{"compound": "RaMn₂N₂", "space_group": "I4̄m2, tetragonal", "method": "r²SCAN", "cell volume [Å³]": 162.5, "number of atoms in the cell": 10, "volume per atom [Å³]": 16.25}
{"compound": "Zr₂Te₄O₁₁Cl₂", "space_group": "P1̄, triclinic", "method": "r²SCAN+rVV10", "conventional cell volume [Å³]": 638.0, "number of formula units Z": 2}
{"compound": "TiNb₂TaC₄", "space_group": "P2/m, monoclinic", "method": "PET-OMat-S (machine-learned potential)", "cell volume [Å³]": 88.75, "number of atoms in the cell": 8}
{"compound": "elpasolite Rb₂KScF₆", "space_group": "Fm3̄m, cubic", "method": "r²SCAN", "cell volume V [Å³]": 734.0, "number of atoms in the cell": 40, "volume per atom [Å³]": 18.35}